Compound	Space group	Case	Theory	Remark	Result
monoclinic TiSCl	C2/m, No. 12	-	rev-vdW-DF2	-	mass density 3.191 g/cm^3; mean NN distance 2.418 Å; lattice parameter a 11.95 Å; lattice parameter b 3.370 Å; c-axis lattice parameter 6.031 Å; interaxial angle β in the conventional cell 98.38 deg
tetragonal HfSiO₄(110) with a tetragonal Y₂BiO₂(103) overlayer	-	-	r2SCAN+rVV10	-	shortest distance across the interface 1.91 Å; interfacial dipole energy -0.70 eV
tetragonal W₃Al₄	I4/mmm, No. 139	-	SevenNet-0 (machine-learned potential)	-	Voigt–Reuss–Hill shear modulus 23.28 GPa; VRH-averaged elastic modulus E 66.04 GPa; c11 146.0 GPa; c12 109.8 GPa; c13 132.4 GPa; c33 236.2 GPa
hexagonal Hf₂PN₂	P6₃/mmc, No. 194	-	r2SCAN	-	compression modulus 166 GPa
cubic CaFe₃Ti₄O₁₂	Im3̄, No. 204	-	GW (G₀W₀@r2SCAN)	-	abs(E_VBM↑ − E_VBM↓) 1.26 eV; energy separation between the spin-up and spin-down conduction band minima 0.00 eV; Z(VBM) 0.57; renormalisation factor Z at the conduction-band minimum 0.71
NdNiSi2	Cmcm	-	r2SCAN	-	interband imaginary permittivity ε″ at 3 eV 14; interband imaginary permittivity ε″ at 5 eV 9.5
tetragonal LaRuSi₃	I4mm, No. 107	-	r2SCAN	-	mass density 5.94 g/cm^3; ΔE vs. competing phases 4 meV per atom; crystal binding energy relative to isolated atoms 5.58 eV atom⁻¹; density of states at the Fermi level 0.37 per eV per atom
NaTbS2	R-3m	at 600 K	r2SCAN	-	heat-carrier mean free path (median) 9.1 nm; median group speed of heat-conducting phonon modes 2.4 km/s; κ-weighted median phonon relaxation time 3.8 ps
(100)-oriented monoclinic CaYAgS₃ surface	P2₁/m, No. 11	14.6 Å film	LDA	doubtful: it includes the strain energy of another functional's geometry	surface energy per unit area 1.02 J m⁻²
cubic Cs₂RbInF₆	Fm3̄m, No. 225	-	r2SCAN	-	⟨q_Bader⟩(Cs) 0.93 e; ⟨q_Bader⟩(Rb) 0.90 e; ⟨q_Bader⟩(In) 2.17 e; ⟨q_Bader⟩(F) -0.82 e
tetragonal Pd₉ZnSb₂	P4/mmm, No. 123	-	r2SCAN	-	mean atomic volume 15.7 A^3/atom
Sc3Cu3Zn8	Immm	-	r2SCAN	-	400–700 nm absorption cross section per volume of a sphere in water in the small-particle limit 23 μm²/μm³; 700–1350 nm absorption cross section per volume of a sphere in water in the small-particle limit 3.9 μm²/μm³